Computed values

We ran DFT-PBEsol on Nd4CdS5F4 (P4/nmm) and found that its cell volume V is 500.1 Å³ and its number of formula units Z is 2.
We ran DFT-PBEsol on Ta2O5 (Cmmm) and found that its cell volume V is 193.2 Å³, its number of atoms in the cell is 14 and its volume per atom is 13.80 Å³.
When Y2IrSi (Amm2) is calculated with DFT-PBEsol, the cell volume V is 170.3 Å³ and the number of formula units Z is 2.
We ran DFT-PBEsol on InAgO (Cmme) and found that its cell volume V is 214.2 Å³, its number of atoms in the cell is 12 and its volume per atom is 17.85 Å³.
When NiCuAl4 (P-3m1) is calculated with EAM (force field) (remark: doubtful: it relaxed to a cell whose proportions differ from the given one's by over 8%), the cell volume V (6 atoms) is 90.04 Å³.
When Ta3Co4Be7Si (Fm-3m) is calculated with DFT-r2SCAN, the cell volume V is 1285 Å³, the number of formula units Z is 8 and the volume per atom is 10.71 Å³.
When MgCdSe2 (Pna21) is calculated with r²SCAN+rVV10, the cell volume V is 434.9 Å³, the number of atoms in the cell is 16 and the volume per atom is 27.18 Å³.
We ran DFT-PBEsol on Mo3Pb (Pm-3n) and found that its cell volume V (Z = 2) is 134.2 Å³.
We ran SevenNet-0 (machine-learned potential) on ordered InP0.5Sb0.5 (R3m) and found that its cell volume V (hexagonal axes, 12 atoms) is 376.8 Å³.
When omeiite (OsAs2) (Pnnm) is calculated with RPBE, the cell volume V (Z = 2) is 108.8 Å³.
We ran DFT-r2SCAN on ScZn2Al3 (P6/mmm) and found that its cell volume V (Z = 1) is 102.5 Å³.
When AgVP2Se6 (P1) is calculated with r²SCAN+U+rVV10, the cell volume V is 235.5 Å³, the number of atoms in the cell is 10 and the volume per atom is 23.55 Å³.